DFT results

## ordered AgGa$_{0.5}$Al$_{0.5}$Se$_2$ (space group I$\bar{4}$)
HSEsol results
net magnetization: 0.00 μ_B/atom

## Fe$_4$Ni$_5$Zn (space group C2/m)
r²SCAN results
net magnetization: 1.47 μ_B/atom

## TlBa$_2$NbO$_6$ (space group R$\bar{3}$)
HSE results
net magnetization: 0.00 μ_B/atom

## V2W (space group P-3m1)
r²SCAN results
net magnetization: 0.12 μ_B/atom

## La3Mg7Ir4 (space group C2/m)
r²SCAN results
net magnetization: 0.00 μ_B/atom

## CaIn$_2$P$_2$ (space group P6$_3$/mmc)
HSE results
net magnetization: 0.00 μ_B/atom

## ZrTi$_2$Si (space group Cmcm)
r²SCAN results
net magnetization: 0.00 μ_B/atom

## Li$_3$PaNp$_3$S$_8$ (space group R$\bar{3}$m)
r²SCAN results
net magnetization: 0.00 μ_B/atom

## CrFeZn$_2$ (space group P4mm)
r²SCAN results
net magnetization: 0.67 μ_B/atom

## La2MnRh2 (space group Immm)
r²SCAN results
net magnetization: 0.00 μ_B/atom

## AgHg$_2$GaTe$_4$ (space group I$\bar{4}$2m)
HSE06+D3 results
net magnetization: 0.00 μ_B/atom

## ScTaC (space group Pmmn)
r²SCAN results
net magnetization: 0.00 μ_B/atom

## CoPt$_4$Cu$_5$ (space group P$\bar{1}$), (001)-oriented surface, 11.3 Å thick film
GGA-PBEsol results
net magnetization: 0.27 μ_B/atom

## L12 PtNi$_3$ (space group Pm$\bar{3}$m)
r²SCAN results
net magnetization: 0.71 μ_B/atom
experiment: saturation moment per atom = 0.415 μB (Cu3Au type, 0 K, ordered state)

## FePt$_5$Zn$_4$ (space group P4/mmm), (110)-oriented surface, 6.0 Å thick film
r²SCAN+rVV10 results
net magnetization: 0.38 μ_B/atom

## Ti2TaVC4 (space group P2/m)
r²SCAN results
net magnetization: 0.05 μ_B/atom

## Li$_3$YU$_2$Te$_6$ (space group C2/m)
r²SCAN+rVV10 results
net magnetization: 0.00 μ_B/atom

## Fe$_6$GeB$_2$ (space group Immm)
r²SCAN results
net magnetization: 1.59 μ_B/atom

## TaW$_2$ (space group P$\bar{3}$m1)
r²SCAN results
net magnetization: 0.00 μ_B/atom

## Zn$_3$Ga$_2$N$_4$ (space group P6$_3$/mmc)
r²SCAN results
net magnetization: 0.00 μ_B/atom

## CaNi$_2$O$_4$ (space group Cmcm)
r²SCAN+U results
net magnetization: 0.29 μ_B/atom

## UAg2Na2Te4 (space group C2/m)
r²SCAN+rVV10 results
net magnetization: 0.00 μ_B/atom

## MnFe$_2$CoNi$_2$ (space group P4mm), (110)-oriented surface, 3.5 Å thick film
HSE results
net magnetization: 2.38 μ_B/atom

## Li$_5$GeS$_2$ (space group P$\bar{3}$m1)
r²SCAN+rVV10 results
net magnetization: 0.00 μ_B/atom